First-principles data

Task: estimate the r2SCAN result for Nb₃KC₂S₂ (P6₃/mmc).
Answer: total magnetic moment per formula unit 0.00 μB

Task: estimate the HSE06 result for Al₃Mn₄Ta (P4/mmm) (remark: another spin order may be lower).
Answer: total magnetic moment per formula unit 13.38 μB

Q: What does r2SCAN+U give for FeCrF6 (Fm-3m)?
A: The total magnetic moment per formula unit is 2.0 μB.

Task: estimate the PBEsol result for Co₃Cu₃O₈ (R3̄m) (remark: other calculations of this phase find no net moment).
Answer: total magnetic moment per formula unit 3.45 μB

Task: estimate the r2SCAN+rVV10 result for Bi₃Ba₅O (I4/mcm).
Answer: total magnetic moment per formula unit 0.00 μB

Q: What does PBE give for Co₂Rh (P3̄m1)?
A: The total magnetic moment per formula unit is 4.10 μB.

Q: What does TASK give for Mn2Cd2SSe3 (R3m) (remark: not the ground state)?
A: The total magnetic moment per formula unit is 10.0 μB.

Task: estimate the LDA result for CdI2-type iron(II) bromide (P3̄m1).
Answer: total magnetic moment per formula unit 0.00 μB

Task: estimate the MS2 result for Zr₅Ge₃ (P6₃/mcm).
Answer: total magnetic moment per formula unit 0.00 μB

Q: What does r2SCAN give for Al₂ZnV (P4/mmm)?
A: The total magnetic moment per formula unit is 0.00 μB.

Q: What does mBEEF give for Co₅W (P6̄2m)?
A: The total magnetic moment per formula unit is 5.95 μB.

Q: What does PBEsol give for Ni₂BaSi (P6₃/mmc)?
A: The total magnetic moment per formula unit is 0.00 μB.

Task: estimate the r2SCAN result for GaAlCo₆Fe₄ (C2/m) (remark: another spin order may be lower).
Answer: total magnetic moment per formula unit 20.00 μB

Q: What does PBEsol give for Ru4RhPdAg6Zn3Ge2Si (P4mm)?
A: The total magnetic moment per formula unit is 0.00 μB.

Q: What does r2SCAN give for LiAg3Ta4O12 (Pm)?
A: The total magnetic moment per formula unit is 0.00 μB.

Q: What does r2SCAN give for Ca10Si3O12(SO4)3F2 (P-6)?
A: The total magnetic moment per formula unit is 0.00 μB.